formula, symmetry, theory, result
PbZrS3, Pnma, DFT-PBEsol, unit-cell volume (20 atoms) 464.2 Å³
Ba4GeSe2, I-42d, DFT-r2SCAN, volume of the conventional unit cell (Z = 4) 1009 Å³
ZnLa2VO6, R-3, DFT-HSE06, "unit cell volume (hexagonal axes, 30 atoms) 359.7 Å³; volume per atom 11.99 Å³"
ZrPt2Ga, P63/mmc, PET-OMat-S (machine-learned potential), conventional cell volume 140.7 Å³; number of formula units Z 2; volume per atom 17.59 Å³